- ordered AgCd0.5Zn1.5GaS4 (P1), at 8 GPa: PBEsol electron effective mass 0.17 m_e
- ScNb3S6 (P6_322): r²SCAN E_f -1.61 eV atom⁻¹
- ordered GeS0.5Se1.5 (P-3m1): rVV10 lowest zone-center optical phonon frequency (negative if imaginary) 61.04 cm^-1
- ordered AgIn0.5Ga0.5TeSe (11-1) surface (C2), outermost layer Ag, subsurface Se and, on the other side, outermost layer Te, subsurface In: r2SCAN+rVV10 avg. surface energy γs 0.44 J/m², half the trace of the mean surface stress tensor (tensile positive) 0.0 N/m